{"formula": "Ca1 Ge3 S4", "sg": "Pm", "case": "(010) in-plane biaxial strain of -2.4%", "xc": "r2SCAN+rVV10", "remark": "doubtful: this method may have relaxed the cell to another structure than the given one", "calculated minimum direct band gap [eV]": 0.755}
{"formula": "Al2Te3", "sg": "Cc", "case": "at 2 GPa", "observed": "Al2Te3 (hexagonal, P63mc) at ambient pressure: band gap 2.3 eV", "xc": "r2SCAN+D3(BJ)", "calculated minimum direct band gap [eV]": 1.742}